DFT results

Task: estimate the r2SCAN+rVV10 result for Be2CaSe3 (space group Cmc21).
Answer: unit cell volume 510.7 Å³ and number of formula units Z 4

Task: estimate the SevenNet-l3i5 (machine-learned potential) result for AgNb (space group Cmme).
Answer: cell volume V (Z = 4) 145.1 Å³ and volume per atom 18.14 Å³

Q: What does HSE06+D3 give for Mn2PbI6 (space group C2/m)?
A: The volume of the unit cell (Z = 2) is 690.5 Å³ and the volume per atom is 38.36 Å³.

Q: What does r2SCAN+rVV10 give for KICl (space group I4/mmm)?
A: The cell volume is 431.6 Å³ and the number of atoms in the cell is 12.

Q: What does r2SCANh give for Ru2MnCrBa2H12 (space group Pc)?
A: The unit cell volume is 412.6 Å³ and the number of atoms in the cell is 36.

Task: estimate the PET-OMat-S (machine-learned potential) result for AuTe2Cl (space group Cmcm).
Answer: conventional cell volume 453.6 Å³ and number of atoms in the cell 16

Q: What does PET-OMAD-S (machine-learned potential) give for niobium(II) sulfide (space group P-6m2)?
A: The unit cell volume is 30.36 Å³ and the number of atoms in the cell is 2.

Task: estimate the PET-OMat-S (machine-learned potential) result for T′-La2CuO4 (space group I4/mmm).
Answer: unit cell volume 203.9 Å³ and number of formula units Z 2

Task: estimate the PBEsol result for GaReBe4 (space group F-43m).
Answer: unit-cell volume 234.9 Å³ and number of atoms in the cell 24

Task: estimate the r2SCAN+SOC result for AlAuS2 (space group C2/c).
Answer: cell volume V (16 atoms) 302.5 Å³

Q: What does r2SCAN give for Mo4NbTi (space group P2/m)?
A: The unit cell volume (Z = 1) is 96.15 Å³.

Q: What does r2SCAN+U give for NpCrSr2O6 (space group I4/m)?
A: The volume of the conventional unit cell is 268.0 Å³ and the number of atoms in the cell is 20.

Task: estimate the PET-OMat-S (machine-learned potential) result for AlRhMo2 (space group P4/mmm).
Answer: volume of the unit cell 59.95 Å³, number of atoms in the cell 4 and volume per atom 14.99 Å³

Task: estimate the HSE12s result for V2Ti2C3N (space group Cmmm).
Answer: cell volume (Z = 2) 146.7 Å³

Q: What does PBE+U give for FeCoCuF6 (space group P321)?
A: The unit cell volume (27 atoms) is 328.1 Å³.

Task: estimate the r2SCAN+rVV10 result for MgLaTe2 (space group Amm2).
Answer: unit cell volume (Z = 2) 243.5 Å³ and volume per atom 30.44 Å³

Q: What does HSE06+D3 give for Ga35BSe36 (space group P3m1)?
A: The cell volume (72 atoms) is 1685 Å³ and the volume per atom is 23.40 Å³.

Q: What does r2SCAN give for MgIn2 (space group C2/m)?
A: The volume of the unit cell (Z = 4) is 290.8 Å³.

Task: estimate the r2SCAN+U result for V2MnAg3O8 (space group C2/m).
Answer: unit cell volume (28 atoms) 359.0 Å³ and volume per atom 12.82 Å³

Task: estimate the HSE06 result for GaNi2Mg (space group P4/mmm).
Answer: unit cell volume 50.62 Å³ and number of atoms in the cell 4

Task: estimate the HSE06 result for InNbZr (space group I4mm).
Answer: unit-cell volume 124.2 Å³ and number of atoms in the cell 6

Task: estimate the r2SCAN+rVV10 result for C2H9P2O6N (space group P-1).
Answer: volume of the conventional unit cell 347.6 Å³ and number of atoms in the cell 40

Task: estimate the r2SCAN result for AlNiHf (space group P-62m).
Answer: unit cell volume (9 atoms) 138.3 Å³

Q: What does PET-OMat-S (machine-learned potential) give for SnMgAu2Y2 (space group P3m1)?
A: The unit cell volume is 143.5 Å³ and the number of formula units Z is 1.